Computed values

r²SCAN predicts that AgSe2 (Pa-3) has a states at the Fermi level of 0.50 per eV per atom.
r²SCAN gives Cu4NiSe4 (I-42m) a states at the Fermi level of 0.59 per eV per atom.
r²SCAN+rVV10 predicts that BaPt2Bi2 (P21/m) has a states at the Fermi level of 0.50 per eV per atom.
r²SCAN gives La6Rh4Pd (I-42m) a states at the Fermi level of 0.59 per eV per atom.
r²SCAN gives FeCu5 (Amm2) a states at the Fermi level of 0.49 per eV per atom.
r²SCAN+U gives Sr4CrNb3O12 (Im-3m) a states at the Fermi level of 0.19 per eV per atom.
r²SCAN gives YNiRhGe2 (P4/nmm) a states at the Fermi level of 0.33 per eV per atom.
r²SCAN predicts that BaPdAu11 (C2/m) has a states at the Fermi level of 0.28 per eV per atom.
r²SCAN predicts that La5YMg4 (P4/mmm) has a states at the Fermi level of 0.87 per eV per atom.
r²SCAN gives Ba3Au2Al3 (Cmcm) a states at the Fermi level of 0.61 per eV per atom.
r²SCAN+rVV10 gives PdPt3Se8 (R-3m) a states at the Fermi level of 0.062 per eV per atom.
r²SCAN gives Hf3Pd (Cmcm) a states at the Fermi level of 0.91 per eV per atom.
r²SCAN gives KMo3S3 (P63/m) a states at the Fermi level of 0.007 per eV per atom.
r²SCAN gives Ti4AgGaC2 (P63/mmc) a states at the Fermi level of 0.51 per eV per atom.
r²SCAN gives LaAu5Ga2Sn (P4/mmm) a states at the Fermi level of 0.38 per eV per atom.
r²SCAN gives Pd2CuAg3 (P-1) a states at the Fermi level of 0.30 per eV per atom.